First-principles data

Within MS1, tetragonal SrLiZn intermetallic [P4/nmm] (cell parameters taken from SrMgZn) is found to have an average DOS within approximately ±0.2 eV of the Fermi level of 0.775 states/eV per atom.

MgTa6C3S6 [C2/m] was studied in r2SCAN, where its ε$_{2}$^inter(3 eV) equals 10 and its ε$_{2}$^inter(5 eV) equals 11.

Within r2SCAN+U+rVV10, Tl2Cu3(AsF6)F6 [R-3m] is found to have an unscreened plasma frequency of 0.53 eV, a Fermi velocity v$_{F}$ (rms) of 0.62 ×10⁵ m/s, a ρλ of 123 ×10⁻¹⁶ Ω m², a min. plasma freq. of 0.06 eV, a largest principal value of ω$_{p}$ of 0.65 eV and a resistivity scaling figure of merit ρλ for the best axis of 82.5 ×10⁻¹⁶ Ω m².

Ta3TiW2C3 [P3m1] was studied in PET-OMat-S (machine-learned potential), where its wavenumber of the lowest-lying optical phonon at the Brillouin zone centre (negative if imaginary) equals 47.17 cm^-1.

orthorhombic La$_{2}$Pt$_{5}$Zn$_{3}$ intermetallic [Ibam] was studied in r2SCAN, where its absorptive part ε$_{2}$ of the interband dielectric function averaged from 800 to 2500 nm equals 41.

LuAg(CO3)2 [C2/c] was studied in r2SCAN, where its V$_{zz}$(Ag) equals -14.6 ×10²¹ V/m², its asymmetry parameter of the electric field gradient at Ag equals 0.50, its V$_{zz}$(Lu) equals 8.43 ×10²¹ V/m², its asymmetry parameter of the electric field gradient at Lu equals 0.10, its magnitude of the Lu quadrupole coupling constant equals 712 MHz and its highest pure quadrupole resonance frequency of lutetium equals 152 MHz.

Within r2SCAN, trigonal lanthanum yttrium platinum antimonide (LaY$_{2}$Pt$_{3}$Sb$_{3}$) [P3m1] is found to have a calculated direct band gap of 0.37 eV.

Within r2SCAN, tetragonal Mn$_{2}$Ni$_{9}$Zn intermetallic [P4/mmm] is found to have a partial DOS of Mn 3d states at E$_{F}$ per eV and Mn atom of 0.25, a partial DOS of Ni 3d states at E$_{F}$ per eV and Ni atom of 0.53 and a partial DOS of Zn 3d states at E$_{F}$ per eV and Zn atom of 0.020.